Simulation summary

formula  symmetry  theory  result
(H3O)VF6  P-1  r2SCAN+rVV10  electron effective mass m* 33.00 m0
Li3NbO4  I-43m  r2SCAN meta-GGA  electron effective mass m* 1.90 m0
Hg2ReO5(OH)  Cm  r2SCAN+rVV10  n(Hg 5d) per atom summed over filled states 9.8; occupied Hg 5d band centre relative to the VBM -4.81 eV; n(Re 5d) per atom summed over filled states 3.9; occupied Re 5d band centre relative to the VBM -4.45 eV; n(O 2p) per atom summed over filled states 4.8; occupied O 2p band centre relative to the VBM -2.40 eV
trigonal Cr2PbCaO8  P-3m1  r2SCAN meta-GGA  n(O 2p) per atom summed over filled states 4.7; occupied O 2p band centre relative to the VBM -2.14 eV